compound; space group; method; result
CeHo3S6; P21/m; r2SCAN; "E_VBM − E_VBM(opposite spin) 0.84 eV; opposite-spin CBM relative to the overall CBM 0.13 eV"
C17H13Cl2NO4; P-1; r2SCAN+rVV10; "average partial charge on carbon by Bader partitioning 0.29 e; average partial charge on hydrogen by Bader partitioning 0.12 e; average partial charge on oxygen by Bader partitioning -1.17 e; average partial charge on nitrogen by Bader partitioning -1.33 e; average partial charge on chlorine by Bader partitioning -0.23 e"